CaLa2Co2ThO8 in P4/mmm, no. 123, (101)-oriented surface
functional: r²SCAN
surface energy: 1.01 J/m2

Sr2Ni4GeSi in P-3m1, no. 164
functional: r²SCAN
interband ε2 (3 eV): 6.5
interband ε2 (5 eV): 4.6

Ni2Rh6Pt in C2/m, no. 12
functional: r²SCAN
states at Fermi level with spin-orbit coupling: 1.29 per eV per atom
cohesive energy with spin-orbit coupling: 5.08 eV/atom

Zn2InAl2 in I4/mmm, no. 139
functional: GGA-PBEsol
phonon-limited resistivity at 300 K: 7.5 μΩ cm